When Ni2RuAl3 (No. 164) is calculated with PBEsol, the unit-cell volume is 73.61 Å³ and the number of formula units Z is 1.